Task: estimate the r2SCAN+U result for orthorhombic Ag2Cu2F5 (space group Imma, #74).
Answer: nearest neighbours (Cu–F) 1.91 Å and nearest neighbours (Ag–F) 2.36 Å

Q: What does r2SCAN meta-GGA give for La2PtAl6Ge4 (space group R-3m)?
A: The nearest neighbours (Pt–Al) is 2.51 Å, the nearest neighbours (Al–Ge) is 2.54 Å and the nearest neighbours (La–Ge) is 3.07 Å.

Task: estimate the r2SCAN meta-GGA result for orthorhombic NaTlCa2O4 (space group Imma, #74).
Answer: nearest neighbours (Tl–O) 2.21 Å, nearest neighbours (Ca–O) 2.30 Å and nearest neighbours (Na–O) 2.32 Å

Task: estimate the r2SCAN meta-GGA result for Sc4RuInGa2 (space group R-3m).
Answer: nearest neighbours (Sc–Ru) 2.72 Å, nearest neighbours (Sc–Ga) 2.79 Å and nearest neighbours (Sc–In) 2.97 Å

Task: estimate the r2SCAN meta-GGA result for CuAuS4 (space group P2/c).
Answer: nearest neighbours (S–S) 2.08 Å, nearest neighbours (Cu–S) 2.30 Å and nearest neighbours (Au–S) 2.40 Å

Task: estimate the r2SCAN+rVV10 result for monoclinic C8H8N2Br2 (space group C2/m, #12).
Answer: nearest neighbours (C–H) 1.09 Å, nearest neighbours (C–N) 1.16 Å, nearest neighbours (C–C) 1.46 Å and nearest neighbours (C–Br) 1.99 Å

Q: What does r2SCAN meta-GGA give for tetragonal PtZn4 (space group I4/m, #87)?
A: The nearest neighbours (Zn–Zn) is 2.67 Å and the nearest neighbours (Pt–Zn) is 2.69 Å.

Q: What does r2SCAN meta-GGA give for monoclinic RbKSb2O4 (space group C2, #5)?
A: The nearest neighbours (Sb–O) is 1.97 Å, the nearest neighbours (K–O) is 2.72 Å and the nearest neighbours (Rb–O) is 2.77 Å.

Task: estimate the r2SCAN meta-GGA result for orthorhombic SmAsS (space group Pnma, #62).
Answer: nearest neighbours (As–As) 2.55 Å and nearest neighbours (Sm–S) 2.84 Å

Task: estimate the r2SCAN+rVV10 result for Tl4InI5 (space group I4/m).
Answer: nearest neighbours (In–I) 3.45 Å and nearest neighbours (Tl–I) 3.47 Å

Q: What does r2SCAN meta-GGA give for tetragonal NbP2S8 (space group P-4n2, #118)?
A: The nearest neighbours (P–S) is 1.98 Å, the nearest neighbours (S–S) is 2.01 Å and the nearest neighbours (Nb–S) is 2.50 Å.

Task: estimate the r2SCAN+U result for triclinic Ag2CuCdCl6 (space group P1, #1).
Answer: nearest neighbours (Cu–Cl) 2.30 Å, nearest neighbours (Cd–Cl) 2.51 Å and nearest neighbours (Ag–Cl) 2.57 Å

Task: estimate the r2SCAN meta-GGA result for Na2Ge2S5 (space group Cmcm).
Answer: nearest neighbours (Ge–S) 2.13 Å and nearest neighbours (Na–S) 2.89 Å

Task: estimate the r2SCAN+rVV10 result for tetragonal CeAuBi2 (space group P4/nmm, #129).
Answer: nearest neighbours (Au–Bi) 2.97 Å, nearest neighbours (Bi–Bi) 3.28 Å and nearest neighbours (Ce–Au) 3.31 Å

Q: What does r2SCAN meta-GGA give for Mg10ZnIn6 (space group P-31m)?
A: The nearest neighbours (Mg–Zn) is 2.79 Å, the nearest neighbours (Mg–In) is 2.95 Å and the nearest neighbours (Mg–Mg) is 3.01 Å.

Task: estimate the r2SCAN meta-GGA result for LaYZn2Ga2 (space group P3m1).
Answer: nearest neighbours (Zn–Ga) 2.59 Å, nearest neighbours (Y–Zn) 2.96 Å and nearest neighbours (La–Ga) 3.13 Å